DFT results

Compound	Symmetry	Theory	Result
TiTa₂RhAl₈	Pmm2, #25	r²SCAN	unit cell volume (12 atoms) 184.7 Å³; volume per atom 15.39 Å³
NiCN2	R-3m	GAM	unit cell volume (hexagonal axes) 125.7 Å³; number of formula units Z 3
FeNiCu	P3m1	SevenNet-l3i5 (machine-learned potential)	unit cell volume (3 atoms) 32.84 Å³
TmBr₂F	Immm, #71	r2SCAN+rVV10	unit cell volume 217.0 Å³; number of atoms in the cell 8
FeV2P2O10	P21/c	PBE+U	unit cell volume 358.5 Å³; number of atoms in the cell 30; volume per atom 11.95 Å³
Fe₄O₅	P2₁, #4	r2SCAN+U	unit cell volume 363.6 Å³; number of atoms in the cell 36
In₂Al₃As₅	Imm2, #44	GGA-PBEsol	unit cell volume 496.9 Å³; number of atoms in the cell 20
C₂GeSi	R3m, #160	rev-vdW-DF2	unit cell volume (hexagonal axes) 291.4 Å³; number of atoms in the cell 24
LiYPdSn	F4̄3m, #216	HSE	unit cell volume (16 atoms) 301.3 Å³
Pd₂GeSi	Pmn2₁, #31	PET-OMAD-S (machine-learned potential)	unit cell volume 121.2 Å³; number of formula units Z 2; volume per atom 15.15 Å³
Li₂SiF₆	P3̄1m, #162	PET-MAD-S 1.6 (machine-learned potential)	unit cell volume (Z = 1) 80.74 Å³
Ga₃PAs₂	P6₃mc, #186	PET-MAD-S 1.6+D3(BJ) (machine-learned potential)	unit cell volume 259.1 Å³; number of formula units Z 2